DFT results

Within r2SCAN+rVV10, SrEu2SbBr3 [#123] is found to have a mean Bader basin volume (Sr) of 20.1 Å³, a mean Bader basin volume (Eu) of 22.5 Å³, a mean Bader basin volume (Sb) of 51.3 Å³ and a mean Bader basin volume (Br) of 43.3 Å³.

CsNaAc2O4 [#63] was studied in DFT (r2SCAN), where its mean Bader basin volume (Cs) equals 35.9 Å³, its mean Bader basin volume (Na) equals 7.9 Å³, its mean Bader basin volume (Ac) equals 23.6 Å³ and its mean Bader basin volume (O) equals 18.3 Å³.

Within DFT (r2SCAN), TiCu5Zn2 [I4/mmm] is found to have a mean Bader basin volume (Ti) of 9.9 Å³, a mean Bader basin volume (Cu) of 13.2 Å³ and a mean Bader basin volume (Zn) of 12.3 Å³.

Within r2SCAN+rVV10, Rb3Ac3PuS8 [#166] is found to have a mean Bader basin volume (Rb) of 29.0 Å³, a mean Bader basin volume (Ac) of 25.5 Å³, a mean Bader basin volume (Pu) of 19.3 Å³ and a mean Bader basin volume (S) of 36.5 Å³.